Simulation summary

According to r2SCAN+rVV10, GaSbS₃ [Pnma] has a bulk over shear modulus of 1.53, a longitudinal sound speed of 3.32 km/s, a transverse sound speed of 1.96 km/s, a mean sound speed of 2.18 km/s, a Debye temperature of 229 K and a minimum lattice thermal conductivity of 0.50 W/(m K).
According to DFT (r2SCAN), PdPtAuB [R3m] (remark: metallic, and in good metals electrons carry most of the heat) has a bulk over shear modulus of 4.12, a longitudinal sound speed of 3.89 km/s, a transverse sound speed of 1.67 km/s, a mean sound speed of 1.88 km/s, a Debye temperature of 230 K and a minimum lattice thermal conductivity of 0.68 W/(m K).
At the r2SCAN+rVV10 level, SnTaS₄ [C2/m] (remark: metallic, and in good metals electrons carry most of the heat) shows a bulk over shear modulus of 1.45, a longitudinal sound speed of 3.60 km/s, a transverse sound speed of 2.16 km/s, a mean sound speed of 2.39 km/s, a Debye temperature of 254 K and a minimum lattice thermal conductivity of 0.56 W/(m K).
According to DFT (r2SCAN), CaZr₂F₁₀ [C2/c] has a bulk over shear modulus of 2.25, a longitudinal sound speed of 4.64 km/s, a transverse sound speed of 2.45 km/s, a mean sound speed of 2.74 km/s, a Debye temperature of 336 K and a minimum lattice thermal conductivity of 0.90 W/(m K).
According to DFT (r2SCAN), Zn₄GaAl₇ [P3̄m1] (remark: metallic, and in good metals electrons carry most of the heat) has a bulk over shear modulus of 3.14, a longitudinal sound speed of 5.19 km/s, a transverse sound speed of 2.46 km/s, a mean sound speed of 2.76 km/s, a Debye temperature of 329 K and a minimum lattice thermal conductivity of 0.90 W/(m K).
According to r2SCAN+rVV10, RbMnP [P4/nmm] has a bulk over shear modulus of 1.37, a longitudinal sound speed of 3.79 km/s, a transverse sound speed of 2.31 km/s, a mean sound speed of 2.55 km/s, a Debye temperature of 263 K and a minimum lattice thermal conductivity of 0.56 W/(m K).
According to DFT (r2SCAN), Y₄GeTeS₂ [P2/m] (remark: metallic, and in good metals electrons carry most of the heat) has a bulk over shear modulus of 1.58, a longitudinal sound speed of 5.21 km/s, a transverse sound speed of 3.05 km/s, a mean sound speed of 3.38 km/s, a Debye temperature of 348 K and a minimum lattice thermal conductivity of 0.75 W/(m K).
At the DFT (r2SCAN) level, K(IF₅)₂(HF₂) [I4/mcm] shows a bulk over shear modulus of 2.79, a longitudinal sound speed of 2.96 km/s, a transverse sound speed of 1.45 km/s, a mean sound speed of 1.63 km/s, a Debye temperature of 193 K and a minimum lattice thermal conductivity of 0.52 W/(m K).
At the r2SCAN+rVV10 level, Ba₂Cu₂SbAs [P6̄m2] (remark: metallic, and in good metals electrons carry most of the heat) shows a bulk over shear modulus of 1.65, a longitudinal sound speed of 4.01 km/s, a transverse sound speed of 2.32 km/s, a mean sound speed of 2.58 km/s, a Debye temperature of 257 K and a minimum lattice thermal conductivity of 0.54 W/(m K).
According to DFT (r2SCAN), Nd2ScSi2 [P4/mbm] (remark: metallic, and in good metals electrons carry most of the heat) has a bulk over shear modulus of 1.40, a longitudinal sound speed of 5.36 km/s, a transverse sound speed of 3.24 km/s, a mean sound speed of 3.58 km/s, a Debye temperature of 369 K and a minimum lattice thermal conductivity of 0.79 W/(m K).
At the DFT (r2SCAN) level, CaNi3AlB [P6/mmm] (remark: metallic, and in good metals electrons carry most of the heat) shows a bulk over shear modulus of 2.06, a longitudinal sound speed of 6.42 km/s, a transverse sound speed of 3.48 km/s, a mean sound speed of 3.89 km/s, a Debye temperature of 493 K and a minimum lattice thermal conductivity of 1.4 W/(m K).
At the r2SCAN+U level, Zn₂Cr₅(PO₄)₆ [P1̄] shows a bulk over shear modulus of 2.14, a longitudinal sound speed of 7.74 km/s, a transverse sound speed of 4.16 km/s, a mean sound speed of 4.64 km/s, a Debye temperature of 623 K and a minimum lattice thermal conductivity of 1.8 W/(m K).
At the r2SCAN+rVV10 level, InSn₄Te₅ [Immm] (remark: metallic, and in good metals electrons carry most of the heat) shows a bulk over shear modulus of 1.94, a longitudinal sound speed of 3.46 km/s, a transverse sound speed of 1.91 km/s, a mean sound speed of 2.13 km/s, a Debye temperature of 201 K and a minimum lattice thermal conductivity of 0.41 W/(m K).
According to DFT (r2SCAN), Ca₃Zr₂TaN₆ [C2/m] (remark: metallic, and in good metals electrons carry most of the heat) has a bulk over shear modulus of 1.32, a longitudinal sound speed of 7.84 km/s, a transverse sound speed of 4.81 km/s, a mean sound speed of 5.31 km/s, a Debye temperature of 676 K and a minimum lattice thermal conductivity of 1.8 W/(m K).
According to DFT (r2SCAN), Rh2AuGa2 [P4/mbm] (remark: metallic, and in good metals electrons carry most of the heat) has a bulk over shear modulus of 3.86, a longitudinal sound speed of 4.48 km/s, a transverse sound speed of 1.97 km/s, a mean sound speed of 2.22 km/s, a Debye temperature of 269 K and a minimum lattice thermal conductivity of 0.78 W/(m K).
At the DFT (r2SCAN) level, ZrCo₆Si₆ [P6/mmm] (remark: metallic, and in good metals electrons carry most of the heat) shows a bulk over shear modulus of 1.52, a longitudinal sound speed of 7.87 km/s, a transverse sound speed of 4.66 km/s, a mean sound speed of 5.16 km/s, a Debye temperature of 675 K and a minimum lattice thermal conductivity of 1.8 W/(m K).
According to r2SCAN+rVV10, C8H13ClN4O3 [C2] has a bulk over shear modulus of 2.22, a longitudinal sound speed of 4.92 km/s, a transverse sound speed of 2.61 km/s, a mean sound speed of 2.92 km/s, a Debye temperature of 419 K and a minimum lattice thermal conductivity of 1.3 W/(m K).
At the r2SCAN+rVV10 level, BaIn₂Te₄ [I422] shows a bulk over shear modulus of 1.61, a longitudinal sound speed of 2.87 km/s, a transverse sound speed of 1.67 km/s, a mean sound speed of 1.85 km/s, a Debye temperature of 165 K and a minimum lattice thermal conductivity of 0.31 W/(m K).
According to DFT (r2SCAN), Rh₅Ir [C2/m] (remark: metallic, and in good metals electrons carry most of the heat) has a bulk over shear modulus of 1.71, a longitudinal sound speed of 6.13 km/s, a transverse sound speed of 3.52 km/s, a mean sound speed of 3.91 km/s, a Debye temperature of 485 K and a minimum lattice thermal conductivity of 1.3 W/(m K).
At the r2SCAN+U level, Sn3MoF9 [Cc] shows a bulk over shear modulus of 1.66, a longitudinal sound speed of 2.55 km/s, a transverse sound speed of 1.47 km/s, a mean sound speed of 1.64 km/s, a Debye temperature of 180 K and a minimum lattice thermal conductivity of 0.42 W/(m K).
At the DFT (r2SCAN) level, PdCu₂Zn₆ [P6̄2m] (remark: metallic, and in good metals electrons carry most of the heat) shows a bulk over shear modulus of 4.00, a longitudinal sound speed of 4.37 km/s, a transverse sound speed of 1.89 km/s, a mean sound speed of 2.14 km/s, a Debye temperature of 267 K and a minimum lattice thermal conductivity of 0.80 W/(m K).
According to DFT (r2SCAN), Y₆PdSe₃S₂ [C2/m] (remark: metallic, and in good metals electrons carry most of the heat) has a bulk over shear modulus of 1.88, a longitudinal sound speed of 4.95 km/s, a transverse sound speed of 2.76 km/s, a mean sound speed of 3.08 km/s, a Debye temperature of 321 K and a minimum lattice thermal conductivity of 0.72 W/(m K).
According to r2SCAN+rVV10, Rb₂LiVS₄ [Fddd] has a bulk over shear modulus of 1.92, a longitudinal sound speed of 3.39 km/s, a transverse sound speed of 1.88 km/s, a mean sound speed of 2.09 km/s, a Debye temperature of 208 K and a minimum lattice thermal conductivity of 0.44 W/(m K).
At the DFT (r2SCAN) level, Sr₂P₆O₁₇ [P2₁] shows a bulk over shear modulus of 1.15, a longitudinal sound speed of 4.60 km/s, a transverse sound speed of 2.92 km/s, a mean sound speed of 3.21 km/s, a Debye temperature of 404 K and a minimum lattice thermal conductivity of 1.0 W/(m K).